| Formula | Symmetry | System | Theory | κ<sub>L</sub> along a in a single 100 nm grain [W/m·K] | κ<sub>L</sub> ∥ b (within one 100 nm grain) [W/m·K] | κ<sub>L</sub> along c in a single 100 nm grain [W/m·K] |
|---|---|---|---|---|---|---|
| Zn<sub>2</sub>SiO<sub>4</sub> | I-42d | at 600 K | r²SCAN | 3.6 | 3.6 | 3.4 |